Calculated properties

According to r²SCAN, Y2TeO6 in P2_12_12_1, #19 has an electron self-trapping energy of 0.83 eV, a depth of the self-trapped electron's level of 2.30 eV and a self-trapping energy of an electron on a metal or metalloid of 0.83 eV.
According to r²SCAN, TiGeO4 in I41md has an electron self-trapping energy of 0.03 eV, a depth of the self-trapped electron's level of 0.65 eV and a self-trapping energy of an electron on a metal or metalloid of 0.03 eV.